FeIr2Ru (P4/mmm) / r2SCAN + spin-orbit coupling / Fe orbital moment for magnetization along the c axis: 0.070 μ_B / mL(Fe) with spins along the a direction: 0.102 μ_B
Al6CuMn5 (Cmmm) / r2SCAN + spin-orbit coupling / mL(Cu) with spins along the a direction: 0.004 μ_B / Cu orbital magnetic moment (spin quantization axis along b): 0.004 μ_B
MnNiSi (P-62m) / r2SCAN + spin-orbit coupling / Ni orbital moment for magnetization along the c axis: 0.008 μ_B / mL(Ni) with spins along the a direction: 0.008 μ_B
FeO8V3Zn2 (R-3m) / r2SCAN + spin-orbit coupling / V orbital moment for magnetization along the c axis: -0.033 μ_B / mL(V) with spins along the a direction: -0.029 μ_B
FeSbTe (Pmn21) / r2SCAN + spin-orbit coupling / Fe orbital moment for magnetization along the c axis: 0.061 μ_B / Te orbital moment for magnetization along the c axis: -0.003 μ_B / Fe orbital magnetic moment (spin quantization axis along b): 0.073 μ_B / Te orbital magnetic moment (spin quantization axis along b): -0.001 μ_B
B2MnW2 (Immm) / r2SCAN + spin-orbit coupling / W orbital moment for magnetization along the c axis: 0.006 μ_B / Mn orbital moment for magnetization along the c axis: 0.090 μ_B / mL(W) with spins along the a direction: 0.001 μ_B / mL(Mn) with spins along the a direction: 0.118 μ_B
Ni14PtZn (Amm2) / r2SCAN + spin-orbit coupling / Pt orbital moment for magnetization along the c axis: 0.050 μ_B / mL(Pt) with spins along the a direction: 0.048 μ_B
AuGa2MnRh4 (P4/mmm) / r2SCAN + spin-orbit coupling / Au orbital moment for magnetization along the c axis: 0.055 μ_B / mL(Au) with spins along the a direction: 0.026 μ_B
AlTiV2 (P4/mmm) / r2SCAN + spin-orbit coupling / V orbital moment for magnetization along the c axis: -0.018 μ_B / mL(V) with spins along the a direction: -0.018 μ_B
PdPtV (Imm2) / r2SCAN + spin-orbit coupling / Pd orbital moment for magnetization along the c axis: 0.005 μ_B
CuMnPtRh (F-43m) / r2SCAN + spin-orbit coupling / Rh orbital moment for magnetization along [1 −1 1]: -0.024 μ_B / Cu orbital moment for magnetization along [1 −1 1]: 0.001 μ_B / Rh orbital moment for magnetization along [110]: -0.001 μ_B
FeIrMoNi (I-4m2) / r2SCAN + spin-orbit coupling / mL(Ir) with spins along the a direction: 0.015 μ_B
CrNi7 (Fm-3m) / r2SCAN + spin-orbit coupling / mL(Cr) with spins along the a direction: 0.002 μ_B
CrRuAs2 (Pmn21) / r2SCAN + spin-orbit coupling / Ru orbital moment for magnetization along the c axis: 0.003 μ_B
Ga3LaMn (Pm-3m) / r2SCAN + spin-orbit coupling / mL(Mn) with spins along the a direction: 0.016 μ_B
Zr2CoPdCu2In2 (P-4m2) / r2SCAN + spin-orbit coupling / mL(Zr) with spins along the a direction: 0.000 μ_B / mL(Co) with spins along the a direction: 0.067 μ_B / Zr orbital moment for magnetization along the c axis: -0.002 μ_B / Co orbital moment for magnetization along the c axis: 0.064 μ_B